According to r2SCAN+rVV10 shifted to the HSE06 gap, CdCuCsCl₆ (P312, No. 149) has a n⊥c (λ = 589 nm) of 2.42 and a refractive index nc at 589 nm of 2.35.

At the r2SCAN+rVV10 level, BeBr₂·H₂O (Cmc2₁, No. 36) shows a ΔE_hull of 59 meV per atom, a crystal binding energy relative to isolated atoms of 3.52 eV atom⁻¹ and a calculated density of 3.05 g/cm^3.

At the r2SCAN meta-GGA level, La2IrZn3Ge4 (P-4m2) shows an optical absorption per unit volume of a small spherical particle in water between 400 and 700 nm of 16 μm²/μm³ and an optical absorption per unit volume of a small spherical particle in water between 700 and 1350 nm of 4.5 μm²/μm³.

At the r2SCAN+rVV10 level, Pb₂Cs₃I₄Cl₃ (Imm2, No. 44) shows a Pb–Cl nearest-neighbor distance of 2.83 Å, a Pb–I nearest-neighbor distance of 3.13 Å, a Cs–Cl nearest-neighbor distance of 3.56 Å and a Cs–I nearest-neighbor distance of 3.78 Å.

At the SevenNet-0 (machine-learned potential) level, a neutral Ca-on-Mg antisite (14-fold site) in CaMg8Al4 (C2/m) (26-atom cell, from the pure elements) shows an E_form of -0.18 eV.

According to WC, In₂Mn (P4/mmm, No. 123) has a magnetic moment of 0.93 Bohr magnetons per atom.

According to r2SCAN+rVV10 with HSE06 band edges, a Ca substitutional on Y in AlMgYSe₄ (Imma, No. 74) (remark: further charges may be stable) has a zero-phonon line (ZPL) for electron capture at q = 0 of 1.03 eV, a structural relaxation energy after a defect of charge 0 captures an electron of 0.43 eV, an average phonon energy for electron capture in charge state 0 of 28 meV, a Huang–Rhys factor S (lower bound, electron capture, q = 0) of 15.5, a classical barrier for nonradiative electron capture in the 0 charge state of 0.21 eV and a free-to-bound emission peak (radiative electron capture, initial q = 0) of 0.60 eV.

At the r2SCAN+rVV10 level, PbCa₄Te₅ (I4/m, No. 87) shows an atomic volume of 32.6 Å³ per atom.

At the r2SCAN meta-GGA level, Zn₄B₆O₁₂Te (I4̄3m, No. 217) shows a zinc phonon band centre of 190 cm⁻¹, a boron phonon band centre of 818 cm⁻¹, an oxygen phonon band centre of 582 cm⁻¹ and a tellurium phonon band centre of 138 cm⁻¹.

At the r2SCAN meta-GGA level, Fe5Pd (P4/mmm) shows a calculated density of 8.62 g/cm^3, a decomposition energy ΔEd (compound minus competing phases) of 4 meV per atom, a crystal binding energy relative to isolated atoms of 4.61 eV atom⁻¹ and an electronic density of states at the Fermi level N(EF) of 0.69 per eV per atom.

At the r2SCAN+rVV10 level, Mg4TeSe3 (Pmn21) (temperature: 300) shows a largest principal value of the r2SCAN BTE lattice thermal conductivity tensor at room temperature of 10.30 W m-1 K-1, a direction-averaged phonon thermal conductivity of the isotopically pure crystal at room temperature from the Boltzmann transport equation with r2SCAN of 9.60 W m-1 K-1, a four-phonon contribution to the total scattering rate of heat-carrying phonons at room temperature (BTE, r2SCAN) of 14.0 %, a phonon MFP at 50% of cumulative κL at room temperature from the Boltzmann transport equation with r2SCAN of 84.6 nm, an a-axis lattice thermal conductivity at room temperature (r2SCAN, phonon BTE) of 8.62 W m-1 K-1 and a κ_lat,b (300 K, BTE, r2SCAN) of 8.31 W m-1 K-1.

At the HSE06 + SOC level, n-type carriers in Cu₂YLaO₄ (P3̄m1, No. 164) shows a (S²σ/τ)_max at room temperature of 15 ×10¹⁰ W/(m K² s), a (S²σ/τ)_max at T = 600 K of 34 ×10¹⁰ W/(m K² s) and a (S²σ/τ)_max at T = 900 K of 48 ×10¹⁰ W/(m K² s).

At the PET-OMAD-S (machine-learned potential) level, Bi₆Ag₃PtNi₂ (R3̄, No. 148) (+0.5% biaxial strain in the (0001) plane) shows a lowest q = 0 optical phonon frequency ν_opt (minus sign if imaginary) of 49.45 cm⁻¹.

According to r2SCAN meta-GGA, CrN₂ (P6̄m2, No. 187) has a shortest N–N distance of 1.35 Å and a Cr–N nearest-neighbor distance of 1.95 Å.

According to r2SCAN meta-GGA, SnNb₂Ta (P4₂/mmc, No. 131) has an average volume of tantalum atoms by Bader partitioning of 18.1 Å^3, an average volume of niobium atoms by Bader partitioning of 17.2 Å^3 and an average volume of tin atoms by Bader partitioning of 21.9 Å^3.

According to r2SCAN+rVV10, C₁₄H₁₄Cl₂N₂O₄Zn (C2/c, No. 15) has a ΔE_hull of 160 meV per atom, a crystal binding energy relative to isolated atoms of 4.90 eV atom⁻¹ and a calculated density of 1.71 g/cm^3.